formula; space group; system; theory; result
zirconium nickel germanide (Zr₃Ni₄Ge₄); Immm; -; DFT-r2SCAN; "elastic constant (C11) 292 GPa; elastic constant (C12) 118 GPa; elastic constant (C13) 97.7 GPa; elastic constant (C22) 269 GPa; elastic constant (C23) 95.7 GPa; elastic constant (C33) 318 GPa"
Cd4ZnSe5; R3m; (11-20) surface, 8.5 Å film; DFT-HSE06; surface ionization energy 6.29 eV